r2SCAN run on tetragonal Be2Nb3 (space group P4/mbm) finished: unit cell volume (10 atoms) = 142.4 Å³, volume per atom = 14.24 Å³
r2SCAN run on rhombohedral Nb6EuK2F18 (space group R-3) finished: unit cell volume (hexagonal axes, Z = 3) = 1216 Å³, volume per atom = 15.01 Å³
LDA run on orthorhombic AlGa2PtLa (space group Imm2) finished: unit cell volume (Z = 2) = 192.5 Å³
PBEsol run on hexagonal WTaHf2C4 (space group P63/mmc) finished: unit cell volume = 180.2 Å³, number of formula units Z = 2, volume per atom = 11.26 Å³
r2SCAN run on FeB4 (space group Pnnm) finished: unit cell volume (10 atoms) = 71.10 Å³
PET-OMat-S (machine-learned potential) run on orthorhombic NiPdCoFe (space group Pmmm) finished: unit cell volume (4 atoms) = 49.20 Å³
r2SCAN+rVV10 run on hexagonal In2GeTe4 (space group P63/mmc) finished: unit cell volume (14 atoms) = 422.4 Å³
HSE06 run on tetragonal Cu2Ag3V (space group P4/mmm) (remark: not the ground state; doubtful) finished: unit cell volume = 89.77 Å³, number of atoms in the cell = 6
vdW-DF2 run on trigonal V5ZrO3 (space group P31m) finished: unit cell volume = 110.1 Å³, number of formula units Z = 1, volume per atom = 12.24 Å³
PBE run on orthorhombic Cd2Mg2S3Se (space group Cmmm) finished: unit cell volume = 323.2 Å³, number of atoms in the cell = 16
PBE run on orthorhombic Hf2SrSnO6 (space group Amm2) finished: unit cell volume (Z = 2) = 290.6 Å³
r2SCAN run on monoclinic Zn2HgTe3 (space group Cc) finished: unit cell volume = 735.6 Å³, number of formula units Z = 4, volume per atom = 30.65 Å³
r2SCAN run on tetragonal ZnCaBa (space group P4/mmm) finished: unit cell volume = 220.1 Å³, number of atoms in the cell = 6, volume per atom = 36.69 Å³
r2SCAN run on monoclinic LuCmO3 (space group Cm) finished: unit cell volume = 424.2 Å³, number of atoms in the cell = 30
PET-OMat-S (machine-learned potential) run on CoAuSi2 (space group Pmc21) finished: unit cell volume = 113.9 Å³, number of atoms in the cell = 8
revPBE run on zinc-blende GaP (space group F-43m) finished: unit cell volume = 173.5 Å³, number of formula units Z = 4
r2SCAN+D3(BJ) run on monoclinic SnMgAt4 (space group C2/m) finished: unit cell volume (Z = 2) = 490.7 Å³
r2SCAN+U run on triclinic VNb4O12 (space group P1) finished: unit cell volume = 214.7 Å³, number of atoms in the cell = 17
PBE run on trigonal AlGa4InSb6 (space group P3m1) finished: unit cell volume = 373.9 Å³, number of formula units Z = 1
HSE06+D3 run on fcc Ar (space group Fm-3m) finished: unit cell volume (4 atoms) = 172.0 Å³
r2SCAN run on orthorhombic Ga6Re5WSi6 (space group Cmm2) finished: unit cell volume = 493.6 Å³, number of formula units Z = 2
r2SCAN+rVV10 run on HfAsTe (space group Immm) finished: unit cell volume (Z = 4) = 266.4 Å³, volume per atom = 22.20 Å³
SevenNet-l3i5 (machine-learned potential) run on rhombohedral TiSrO3 (space group R3m) finished: unit cell volume (hexagonal axes, Z = 3) = 185.6 Å³
PBEsol run on TiIrRuAl6 (space group P4mm) finished: unit cell volume = 158.0 Å³, number of formula units Z = 1